{"formula": "Fe3Pd4Cu", "sg": "P4/mmm", "xc": "r²SCAN", "energy above the convex hull [meV per atom]": 22, "E_coh [eV/atom]": 4.41, "electronic density of states at the Fermi level N(EF) [per eV per atom]": 0.59, "unrenormalized Sommerfeld coefficient γ0 [mJ/(mol K²)]": 11.20, "volumetric mass density [g/cc]": 10.03}
{"formula": "ZrTaAl", "sg": "Imma", "xc": "r²SCAN", "energy above the convex hull [meV per atom]": 80, "E_coh [eV/atom]": 6.04, "electronic density of states at the Fermi level N(EF) [per eV per atom]": 0.93, "unrenormalized Sommerfeld coefficient γ0 [mJ/(mol K²)]": 6.60, "volumetric mass density [g/cc]": 8.63, "ΔEf with SOC [eV/atom]": -0.298}